First-principles data

| crystal | symmetry | theory | bulk modulus (Reuss bound) at 300 K calculated with r²SCAN [GPa] |
|---|---|---|---|
| Zr2AlSi | Amm2 | r2SCAN, Reuss's bound at 300 K | 124.2 |